When non-crystalline W5Ir4Ta is calculated with DFT (r2SCAN) (remark: a learned potential made the glass; not converged), the thermopower at 300 K is 1.1 μV/K.